First-principles data

calcium tin telluride (CaSnTe₂) (P4/mmm) by PBEsol => bulk modulus 44 GPa
Rh3NiCu2 (P4mm) by PET-OMat-S (machine-learned potential) => bulk modulus 192 GPa
ZrTeSeS (P2₁/m) by r²SCAN+rVV10 => bulk modulus 39 GPa
TcCo₅Al₂ intermetallic (I4/mmm) by r2SCAN => bulk modulus 196 GPa